With r2SCAN, we obtain for Zr3PbC2 (zirconium lead carbide) in #194 a magnetic moment of 0.00 μB per formula unit.
With B3LYP, we obtain for Mg31TlGe16 (magnesium thallium germanide) in #217 a magnetic moment of 0.00 μB per formula unit.